DFT results

compound & space group & case & method & remark & highest phonon energy ħω_max [meV] \\
\hline
L21 ScAg$_{2}$In & - & - & r²SCAN & - & 26 \\
intermetallic Ir$_{2}$NbAl & P4/mmm & - & PBEsol + SOC & - & 49 \\
intermetallic Ba$_{4}$PtGa$_{3}$ & Pmm2 & - & PBEsol + SOC & - & 25 \\
1T-ZrSe2 & P-3m1 & electrons & PBEsol on HSE06 bands & The power factor isn't converged with the carriers' mesh of wavevectors & 31 \\
intermetallic CaCu$_{4}$In & F-43m & - & r²SCAN & - & 31 \\
LaCuSb2 & P4/nmm & - & PBEsol + SOC & - & 22 \\
molybdenum palladium nitride Mo$_{3}$Pd$_{2}$N & P4$_{1}$32 & - & r²SCAN & - & 68 \\
ZrSe3 & P21/m & holes & PBEsol on HSE06 bands + SOC & - & 39 \\